Computed values

Task: estimate the PBE result for GdPaO4 [P4/mmm].
Answer: density 9.40 g/cm³, energy above competing phases 3 meV/atom and cohesive energy 7.52 eV/atom

Task: estimate the PBEsol result for TiAu2Al [Fm-3m].
Answer: density 12.02 g/cm³, mean distance to the nearest neighbour 2.760 Å, lattice constant a 6.375 Å and mean distance from the Ti site to its 8 nearest neighbours 2.760 Å

Experimentally, Mg3(BO3)F3 (P63/m) has a density of 2.96 g/cm³ (nocerine).
Q: What does r2SCAN give for Mg3(BO3)F3 [P6_3/m]?
A: The density is 3.02 g/cm³, the energy above competing phases is -21 meV/atom and the cohesive energy is 5.59 eV/atom.

Task: estimate the r2SCAN result for YRhIr2B2 [Cmmm].
Answer: density 12.47 g/cm³, cohesive energy 6.80 eV/atom and states at Fermi level 0.32 per eV per atom

Q: What does r2SCAN give for CrMnAs [F-43m]?
A: The density is 5.69 g/cm³, the cohesive energy is 3.47 eV/atom and the states at Fermi level is 0.101 per eV per atom.

Q: What does r2SCAN give for AgZnP [F-43m]?
A: The density is 6.402 g/cm³, the mean distance to the nearest neighbour is 2.581 Å, the lattice constant a is 5.962 Å and the mean distance from the Ag site to its 4 nearest neighbours is 2.581 Å.

Measurements on NaCrSi2O6 (C2/c) find a density of 3.55 g/cm³ (ureyite (kosmochlor)).
Task: estimate the PBE result for kosmochlor (NaCrSi2O6).
Answer: density 3.48 g/cm³, energy above competing phases 7 meV/atom and cohesive energy 5.76 eV/atom

Task: estimate the r2SCAN result for PrBS3 [P-1].
Answer: density 3.49 g/cm³ and energy above competing phases 76 meV/atom

In experiments on SrMg2Sb2 (P-3m1), the density is 4.2 g/cm³ (Al2CaSi2 type, X-ray density).
Task: estimate the r2SCAN result for SrMg2Sb2 [P-3m1].
Answer: density 4.15 g/cm³, energy above competing phases -119 meV/atom and cohesive energy 3.00 eV/atom

Experimentally, CuTe (Pmmn) has a density of 7.1 g/cm³ (vulcanite, calculated from unit cell, X-ray) and a cohesive energy of 578 kJ/mol, or 3 eV per atom (heats of formation).
Task: estimate the r2SCAN result for vulcanite CuTe [Pmmn].
Answer: density 6.57 g/cm³, cohesive energy 3.16 eV/atom and states at Fermi level 0.35 per eV per atom

Q: What does r2SCAN give for Nb3Mo3Re2 [R32]?
A: The density is 11.89 g/cm³, the cohesive energy is 6.55 eV/atom and the states at Fermi level is 0.43 per eV per atom.

Q: What does r2SCAN give for RbYO2 [P6_3/mmc]?
A: The density is 5.03 g/cm³, the energy above competing phases is -117 meV/atom and the cohesive energy is 5.59 eV/atom.

Task: estimate the r2SCAN+rVV10 result for Rb3CuCl5 [P-1].
Answer: density 3.35 g/cm³, energy above competing phases 69 meV/atom and cohesive energy 3.22 eV/atom

Task: estimate the r2SCAN+rVV10 result for TlLaCd3Se5 [P3m1].
Answer: density 6.01 g/cm³, energy above competing phases 9 meV/atom and cohesive energy 3.49 eV/atom

Q: What does PBEsol give for MgRh2Sn [Fm-3m]?
A: The density is 9.44 g/cm³ and the states at Fermi level is 0.46 per eV per atom.

Task: estimate the PBE result for ScMg2NiAl2 [Cmcm].
Answer: density 3.12 g/cm³, energy above competing phases 61 meV/atom, cohesive energy 3.50 eV/atom and states at Fermi level 0.39 per eV per atom

Q: What does r2SCAN give for GdRhPb [P-62m]?
A: The density is 11.67 g/cm³, the energy above competing phases is -101 meV/atom, the cohesive energy is 4.81 eV/atom and the states at Fermi level is 0.60 per eV per atom.

Task: estimate the r2SCAN+U result for FeHfF6 [Immm].
Answer: density 4.30 g/cm³ and energy above competing phases 17 meV/atom

Task: estimate the r2SCAN+rVV10 result for NaAsF6 [R-3].
Answer: density 3.46 g/cm³, energy above competing phases -187 meV/atom and cohesive energy 3.81 eV/atom

Q: What does r2SCAN give for Sc5Pt3 [P6_3/mcm]?
A: The density is 8.66 g/cm³, the energy above competing phases is 29 meV/atom, the cohesive energy is 5.73 eV/atom and the states at Fermi level is 0.91 per eV per atom.

Task: estimate the r2SCAN result for CsZrF5 [C2/c].
Answer: density 3.86 g/cm³ and cohesive energy 5.36 eV/atom

In the lab, Rh2O3 (Pbcn) shows a density of 8.35 g/cm³ (high-pressure orthorhombic, X-ray density).
Task: estimate the r2SCAN result for Rh2O3 [Pbcn].
Answer: density 8.31 g/cm³, energy above competing phases -33 meV/atom and cohesive energy 4.77 eV/atom

Q: What does r2SCAN give for Au2Sc3F15 [P-1]?
A: The density is 3.68 g/cm³, the energy above competing phases is 36 meV/atom and the cohesive energy is 4.58 eV/atom.

Q: What does r2SCAN+rVV10 give for CdZn3O4 [Pmn21]?
A: The density is 6.11 g/cm³, the energy above competing phases is 33 meV/atom and the cohesive energy is 3.77 eV/atom.